| crystal | method | remark | Allen-Feldman thermal conductivity at 300 K [W/(m K)] | thermal diffusivity (300 K) [mm²/s] |
|---|---|---|---|---|
| amorphous H40N30Si30 at 2.188 g/cm³ | r2SCAN+rVV10 | a learned potential made the glass; this method failed its lab check; its conductivities tend to be low | 0.733 | 0.386 |
| amorphous B47N29Si24 at 2.443 g/cm³ | r2SCAN+rVV10 | a learned potential made the glass; this method failed its lab check; its conductivities tend to be low | 1.05 | 0.505 |
| amorphous Ta58Bi34Ti8 oxide | r2SCAN+rVV10 | a learned potential made the glass; this method failed its lab check; its conductivities tend to be low | 0.593 | 0.275 |
| As45Te55 glass (at.%) | r2SCAN+rVV10 | a learned potential made the glass; this method failed its lab check; its conductivities tend to be low | 0.142 | 0.113 |